CdGaAlSiAs<sub>4</sub> (121) surface (space group #82); DFT-r2SCAN; surface energy 0.8 J m-2
WCo (space group #166); r2SCAN+rVV10; net magnetization 0.8 μB per atom
MgHfN<sub>2</sub> (space group #166), n-type conduction; HSE06 + SOC; Seebeck coefficient at 900 K and a carrier concentration of 1e+18 cm⁻³ -630 uV/K; Seebeck coefficient at 900 K and a carrier concentration of 1e+19 cm⁻³ -432 uV/K; Seebeck coefficient at 900 K and a carrier concentration of 1e+20 cm⁻³ -240 uV/K; Seebeck coefficient at 900 K and a carrier concentration of 1e+21 cm⁻³ -85 uV/K
MgZr<sub>2</sub>Cu<sub>2</sub> (space group #127); DFT-r2SCAN; real part ε<sub>1</sub> of the complex permittivity for 633 nm light -3.6; imaginary permittivity ε″ at 633 nm 20
KSb2O4H2Te2 (space group R-3); DFT-r2SCAN; hull distance 0.0 meV atom⁻¹; atomization energy per atom 3.55 eV per atom; density 4.75 g cm⁻³; formation energy E<sub>f</sub> calculated with spin–orbit coupling (SOC) -1.128 eV per atom
Ca<sub>3</sub>NiGa<sub>3</sub>Si<sub>2</sub> (space group #189); DFT-r2SCAN; volume 19 Å3/atom
C<sub>8</sub>H<sub>12</sub>N<sub>6</sub>O<sub>6</sub> (space group #14); r2SCAN+rVV10 shifted to the HSE06 gap; long-wavelength index of refraction 2.17; electronic part of the relative permittivity (ε<sub>el</sub>) 4.69; static electronic birefringence 0.623; 589 nm birefringence 6.211; photon energy hν at the 1 per micron onset of direct absorption 1.52 eV
Bi<sub>3</sub>ScTi<sub>3</sub>O<sub>12</sub> (space group #7); DFT-r2SCAN; hull distance 8 meV atom⁻¹; atomization energy per atom 5.72 eV per atom; density 7.09 g cm⁻³; formation energy E<sub>f</sub> calculated with spin–orbit coupling (SOC) -2.535 eV per atom
ReRu<sub>3</sub>Si<sub>4</sub> (space group #229); phonons alone in r2SCAN, at 300 K; mean free path of conduction electrons at 300 K with the r2SCAN meta-GGA 13.0 nm
Rb<sub>4</sub>Au<sub>2</sub>BiSb (space group #38); r2SCAN+rVV10; compression modulus 18 GPa
TlInSe<sub>2</sub> (space group #166); DFT-r2SCAN; formation energy per atom -0.7 eV per atom
C<sub>10</sub>H<sub>10</sub>O<sub>4</sub> (space group #2); r2SCAN+rVV10; CBM effective mass 4.30 m₀
Pd3Pt on amorphous Al2O3; DFT-r2SCAN (remark: a learned potential made the glass); vacuum WF of the gate electrode with the dielectric removed 4.906 eV; work of adhesion W<sub>ad</sub> for rigid separation 1.045 J m-2
Ba<sub>3</sub>V<sub>2</sub>Se<sub>8</sub> (space group #166); r2SCAN+rVV10; pressure coefficient of the band gap dE_g/dP -24.2 meV/GPa; calculated dE_g/d ln V 0.94 eV; calculated logarithmic volume derivative of the minimum direct bandgap 1.15 eV; B 38.6 GPa
C6H7NS (space group Pc); r2SCAN+rVV10; C 2p PDOS per atom integrated over occupied states 2.8; band center ε_2p − E<sub>VBM</sub> of occupied C states -5.19 eV; H 1s PDOS per atom integrated over occupied states 0.6; band center ε_1s − E<sub>VBM</sub> of occupied H states -6.98 eV; N 2p PDOS per atom integrated over occupied states 3.8; band center ε_2p − E<sub>VBM</sub> of occupied N states -8.32 eV
LaSc3O6 (space group Imm2); DFT-r2SCAN; volume 13 Å3/atom